First-principles data

At the PBEsol with the coupling to phonons level, Na2PdSb [F-43m] shows a linear specific heat coefficient of 7.33 mJ/(mol K²).

At the PBEsol with the coupling to phonons level, PtSbTe [P2_13] shows a linear specific heat coefficient of 4.60 mJ/(mol K²).

According to PBEsol with the coupling to phonons, Li2Ca3Al7 [R-3m] has a linear specific heat coefficient of 15.69 mJ/(mol K²).

According to PBEsol with the coupling to phonons, LaCo2SiB [I4mm] has a linear specific heat coefficient of 7.02 mJ/(mol K²).

At the PBEsol with the coupling to phonons level, the Ba-Cu-Ga compound Ba2Cu2Ga [P-3m1] shows a linear specific heat coefficient of 19.78 mJ/(mol K²).

At the PBEsol with the coupling to phonons level, AcReN3 [Pm-3m] shows a linear specific heat coefficient of 3.99 mJ/(mol K²).

At the PBEsol with the coupling to phonons level, the palladium bismuth antimonide Pd2BiSb [P-6m2] shows a linear specific heat coefficient of 6.57 mJ/(mol K²).

At the PBEsol with the coupling to phonons level, the Ti-Re-Tc compound TiReTc2 [Fm-3m] shows a linear specific heat coefficient of 12.46 mJ/(mol K²).

At the PBEsol with the coupling to phonons level, La3GaO [Pm-3m] shows a linear specific heat coefficient of 8.99 mJ/(mol K²).

According to PBEsol with the coupling to phonons, the lanthanum copper antimonide La2CuSb2 [P-4m2] has a linear specific heat coefficient of 5.49 mJ/(mol K²).

At the PBEsol with the coupling to phonons level, the tantalum gallium carbide Ta4GaC3 [R-3m] shows a linear specific heat coefficient of 13.96 mJ/(mol K²).

According to PBEsol with the coupling to phonons, the nickel platinum silicide Ni2PtSi [I4/mcm] has a linear specific heat coefficient of 2.49 mJ/(mol K²).

At the PBEsol with the coupling to phonons level, the erbium niobium carbide ErNb4C5 [R-3m] shows a linear specific heat coefficient of 13.22 mJ/(mol K²).

According to PBEsol with the coupling to phonons, the actinium copper selenide Ac2Cu2Se [R-3m] has a linear specific heat coefficient of 9.70 mJ/(mol K²).

According to PBEsol with the coupling to phonons, the Na-Tl-Sn compound NaTl2Sn [I4/mmm] has a linear specific heat coefficient of 6.99 mJ/(mol K²).

At the PBEsol with the coupling to phonons level, KGa2 [Imma] shows a linear specific heat coefficient of 8.82 mJ/(mol K²).

According to PBEsol with the coupling to phonons, LiMoSiAs [P4/nmm] has a linear specific heat coefficient of 2.99 mJ/(mol K²).

According to PBEsol with the coupling to phonons, the Ba-Cd compound BaCd2 [Imma] has a linear specific heat coefficient of 4.80 mJ/(mol K²).

At the PBEsol with the coupling to phonons level, the potassium copper sulfide KCu2S2 [I4/mmm] shows a linear specific heat coefficient of 8.53 mJ/(mol K²).

At the PBEsol with the coupling to phonons level, the calcium rhodium boride CaRh3B2 [P6/mmm] shows a linear specific heat coefficient of 2.84 mJ/(mol K²).

According to PBEsol with the coupling to phonons, the lithium yttrium palladium arsenide LiYPd2As2 [P6_3/mmc] has a linear specific heat coefficient of 9.21 mJ/(mol K²).

According to PBEsol with the coupling to phonons, B1 InAs has a linear specific heat coefficient of 5.12 mJ/(mol K²).

According to PBEsol with the coupling to phonons, the rubidium barium oxide RbBa2O [Cmme] has a linear specific heat coefficient of 9.07 mJ/(mol K²).

At the PBEsol with the coupling to phonons level, the Ba-Sr-Ga compound BaSrGa2 [Amm2] shows a linear specific heat coefficient of 27.05 mJ/(mol K²).